Computed values

## zinc-blende cobalt monoxide
r2SCAN results
unit cell volume: 91.52 Å³
number of atoms in the cell: 8